Computed values

1. YMgZn10 [Pmmm]: r²SCAN mean Bader charge (Y) 1.62 e, mean Bader charge (Mg) 1.56 e, mean Bader charge (Zn) -0.32 e